Q: What does r2SCAN+rVV10 and r2SCAN give for Tl2SnAs2S6 (P-3)?
A: The strongest infrared line is 335 cm-1, the strongest infrared line's intensity is 1146 km/mol, the total infrared intensity is 3721 km/mol and the highest polar longitudinal frequency is 406 cm-1.

Q: What does r²SCAN give for FeSbSe (P2_1/c)?
A: The strongest infrared line is 268 cm-1, the strongest infrared line's intensity is 837 km/mol, the total infrared intensity is 2369 km/mol and the highest polar longitudinal frequency is 348 cm-1.

Task: estimate the r2SCAN+rVV10 and r2SCAN result for K2AgVS4 (Fddd).
Answer: strongest infrared line 452 cm-1, strongest infrared line's intensity 599 km/mol, total infrared intensity 1532 km/mol and highest polar longitudinal frequency 483 cm-1

Task: estimate the r2SCAN+rVV10 and r2SCAN result for rhombohedral As2Te3.
Answer: strongest infrared line 15 cm-1, strongest infrared line's intensity 7745 km/mol, total infrared intensity 8160 km/mol and highest polar longitudinal frequency 188 cm-1

Task: estimate the r²SCAN result for CaP6N12H4 (Cmce).
Answer: strongest infrared line 1090 cm-1, strongest infrared line's intensity 4056 km/mol, total infrared intensity 26937 km/mol and highest polar longitudinal frequency 3418 cm-1

Task: estimate the r2SCAN and HSE06 result for Ca5CuO6 (C2/m).
Answer: strongest infrared line 271 cm-1, strongest infrared line's intensity 2038 km/mol, total infrared intensity 8215 km/mol and highest polar longitudinal frequency 610 cm-1

Task: estimate the r2SCAN+rVV10 and r2SCAN result for GaPSe4 (P21/c).
Answer: strongest infrared line 408 cm-1, strongest infrared line's intensity 186 km/mol, total infrared intensity 990 km/mol and highest polar longitudinal frequency 475 cm-1

Q: What does r²SCAN give for CaY2S4 (Pnma)?
A: The strongest infrared line is 192 cm-1, the strongest infrared line's intensity is 528 km/mol, the total infrared intensity is 3806 km/mol and the highest polar longitudinal frequency is 353 cm-1.

Q: What does r2SCAN+U and HSE06 give for CaCu3Fe2Sb2O12 (Pn-3)?
A: The strongest infrared line is 490 cm-1, the strongest infrared line's intensity is 5085 km/mol, the total infrared intensity is 16556 km/mol and the highest polar longitudinal frequency is 728 cm-1.

Task: estimate the r²SCAN result for β-BiB3O6.
Answer: strongest infrared line 1355 cm-1, strongest infrared line's intensity 1330 km/mol, total infrared intensity 10347 km/mol and highest polar longitudinal frequency 1453 cm-1

Q: What does r2SCAN+rVV10 and r2SCAN give for K2AgVSe4 (Fddd)?
A: The strongest infrared line is 358 cm-1, the strongest infrared line's intensity is 316 km/mol, the total infrared intensity is 904 km/mol and the highest polar longitudinal frequency is 374 cm-1.

Q: What does r2SCAN+rVV10 and r2SCAN give for SrZnSb (C2/m)?
A: The strongest infrared line is 156 cm-1, the strongest infrared line's intensity is 180 km/mol, the total infrared intensity is 541 km/mol and the highest polar longitudinal frequency is 180 cm-1.

Task: estimate the r²SCAN result for AgCuZrS3 (Cmcm).
Answer: strongest infrared line 135 cm-1, strongest infrared line's intensity 1670 km/mol, total infrared intensity 3734 km/mol and highest polar longitudinal frequency 334 cm-1

Q: What does r2SCAN+U and HSE06 give for CrSbF4 (Pmn21)?
A: The strongest infrared line is 457 cm-1, the strongest infrared line's intensity is 984 km/mol, the total infrared intensity is 3048 km/mol and the highest polar longitudinal frequency is 640 cm-1.

Task: estimate the r²SCAN result for AgBiW2O8 (I-4).
Answer: strongest infrared line 732 cm-1, strongest infrared line's intensity 4023 km/mol, total infrared intensity 11694 km/mol and highest polar longitudinal frequency 874 cm-1

Task: estimate the r2SCAN and HSE06 result for V4O5(AsO4)2 (P1).
Answer: strongest infrared line 547 cm-1, strongest infrared line's intensity 1811 km/mol, total infrared intensity 18226 km/mol and highest polar longitudinal frequency 960 cm-1

Task: estimate the r²SCAN result for Zn3Al2Se6 (R3).
Answer: strongest infrared line 339 cm-1, strongest infrared line's intensity 1080 km/mol, total infrared intensity 2772 km/mol and highest polar longitudinal frequency 382 cm-1

Task: estimate the r²SCAN result for BaZnO2 (Pnma).
Answer: strongest infrared line 220 cm-1, strongest infrared line's intensity 822 km/mol, total infrared intensity 2224 km/mol and highest polar longitudinal frequency 602 cm-1

Task: estimate the r²SCAN result for Hg2CdO2(SeO4) (P-1).
Answer: strongest infrared line 631 cm-1, strongest infrared line's intensity 820 km/mol, total infrared intensity 4347 km/mol and highest polar longitudinal frequency 901 cm-1

Q: What does r2SCAN+U and HSE06 give for Sr2CoUO6 (P2_1/c)?
A: The strongest infrared line is 535 cm-1, the strongest infrared line's intensity is 1463 km/mol, the total infrared intensity is 7669 km/mol and the highest polar longitudinal frequency is 684 cm-1.

Q: What does r2SCAN+rVV10 and HSE06 give for C12H8MnN4S2 (C2/c)?
A: The strongest infrared line is 2105 cm-1, the strongest infrared line's intensity is 2067 km/mol, the total infrared intensity is 4702 km/mol and the highest polar longitudinal frequency is 3222 cm-1.

Task: estimate the PBEsol+U result for NiSnF6 (R-3).
Answer: strongest infrared line 544 cm-1, strongest infrared line's intensity 738 km/mol, total infrared intensity 1852 km/mol and highest polar longitudinal frequency 623 cm-1

Q: What does r²SCAN give for MgSb2O6 (P42/mnm)?
A: The strongest infrared line is 650 cm-1, the strongest infrared line's intensity is 2106 km/mol, the total infrared intensity is 6649 km/mol and the highest polar longitudinal frequency is 797 cm-1.

Task: estimate the r²SCAN result for AgTiF5 (Immm).
Answer: strongest infrared line 560 cm-1, strongest infrared line's intensity 1085 km/mol, total infrared intensity 3489 km/mol and highest polar longitudinal frequency 748 cm-1